DFT results

HgAgTlTeSe (Pnma, no. 62), temperature: 600 by PET-OMat, anharmonic (SCPH), on a structure that the potential relaxed and DFT didn't => vibrational free energy at 600 K by SCPH in a learned potential -308.2 meV per atom, vibrational entropy at 600 K by SCPH in a learned potential 372.0 J/(mol K), anharmonicity σ, without zero-point motion, at 600 K by SCPH in a learned potential 0.61
KBa3SnBi intermetallic (R3m, no. 160), temperature: 600 by PET-OMat, anharmonic (SCPH), on a structure that the potential relaxed and DFT didn't => vibrational free energy at 600 K by SCPH in a learned potential -288.8 meV per atom, vibrational entropy at 600 K by SCPH in a learned potential 428.4 J/(mol K), temperature from which it is stable by SCPH in a learned potential 0.0 K, anharmonicity σ, without zero-point motion, at 600 K by SCPH in a learned potential 0.39
In2Te3 (indium(III) telluride) (Cc, no. 9), temperature: 600 by PET-OMAD, anharmonic (SCPH), on a structure that the potential relaxed and DFT didn't => vibrational free energy at 600 K by SCPH in a learned potential -250.5 meV per atom, vibrational entropy at 600 K by SCPH in a learned potential 326.5 J/(mol K), temperature from which it is stable by SCPH in a learned potential 0.0 K